Y6C2N (C2/m, no. 12) by r2SCAN meta-GGA => cell volume per atom 22.4 Å3/atom
HfFeIrAl (F-43m), electrons by HSE06+SOC => peak τ-scaled power factor σS²/τ at room temperature 47 ×10¹⁰ W/(m K² s), peak τ-scaled power factor σS²/τ at 600 K 90 ×10¹⁰ W/(m K² s), peak τ-scaled power factor σS²/τ at 900 K 120 ×10¹⁰ W/(m K² s)